Calculated properties

Task: estimate the r2SCAN result for Cu1 Np1 Rb1 S3 (space group Cmcm).
Answer: site moments (Cu) -0.06 μB and site moments (Np) 2.98 μB

Task: estimate the r2SCAN result for Bi2 Ca1 O8 Te1 (space group Cmmm).
Answer: electrons per atom (filled shells, Bi 6s) 1.5, band centre from the Fermi level (filled shells, Bi 6s) -8.92 eV, electrons per atom (filled shells, Bi 6p) 1.2, band centre from the Fermi level (filled shells, Bi 6p) -4.92 eV, electrons per atom (filled shells, Te 5s) 0.7 and band centre from the Fermi level (filled shells, Te 5s) -10.48 eV